Calculated properties

TaRbN₂ (I4̄2d); r2SCAN; convex hull distance ΔE_hull 0.0 meV per atom; cohesive energy 5.68 eV/atom; mass per unit volume 6.22 g cm⁻³; formation energy per atom including spin-orbit coupling -1.103 eV/atom